{"compound": "La5In3", "space_group": "I4/mcm", "method": "DFT-r2SCAN", "resistivity times mean free path along worst axis [×10⁻¹⁶ Ω m²]": 51.0, "spin polarisation of current [%]": 13}
{"compound": "Zr₆MnSe₂", "space_group": "P6̄2m, no. 189", "system": "(101̄0) face, Zr-terminated, with Se, Zr and Zr₂Mn beneath", "method": "DFT-r2SCAN", "surface energy [J/m²]": 1.1}
{"compound": "Pb₂TeI₂", "space_group": "R3̄m, no. 166", "method": "DD-RSH-CAM with spin-orbit coupling", "calculated band gap [eV]": 1.3}
{"compound": "FePt₉Ga₂", "space_group": "P4/mmm, no. 123", "method": "DFT-r2SCAN", "states at the Fermi level [per eV per atom]": 0.64}
{"compound": "Pt(SO₄)₂", "space_group": "C2/m, no. 12", "method": "r²SCAN+rVV10", "energy above hull [meV/atom]": 0.0, "cohesive energy [eV/atom]": 4.26, "density [g/cm³]": 4.57, "formation energy with spin-orbit coupling [eV/atom]": -1.076}
{"compound": "Au₆ZnIn", "space_group": "P4/mmm, no. 123", "method": "DFT-r2SCAN", "interband ε2 (0.5 eV)": 30, "interband ε2 (0.75 eV)": 9.5, "interband ε2 (1 eV)": 6.1, "interband ε2 (1.25 eV)": 4.3, "interband ε2 (1.5 eV)": 5.6, "interband ε2 (2 eV)": 9.2}
{"compound": "AgCuCdSnSe₂S₂", "space_group": "P1, no. 1", "method": "DFT-HSE06", "calculated band gap [eV]": 1.0}
{"compound": "F4̄3m GaP(110) with a P6₃/mmc BN(0001) overlayer", "method": "r²SCAN+rVV10 with HSE06 band edges", "valence offset (film less substrate) [eV]": -1.30, "conduction offset (film less substrate) [eV]": 2.01}
{"compound": "half-Heusler TiPdSn", "method": "DFT-HSE06", "net moment [μB per atom]": 0.0}
{"compound": "SiTeS", "space_group": "P21/c", "method": "r²SCAN+rVV10 with independent particles and HSE06's gap, at 589 nm", "birefringence at 589 nm, if that lies below the direct gap": 0.360, "refractive index at 589 nm, if that lies below the direct gap": 2.66}
{"compound": "MnRh", "space_group": "Pm-3m", "method": "DFT-r2SCAN", "bulk modulus [GPa]": 174}
{"compound": "Ca₂MgRuO₆", "space_group": "C2/m, no. 12", "method": "DFT-r2SCAN", "states at the Fermi level [per eV per atom]": 0.42}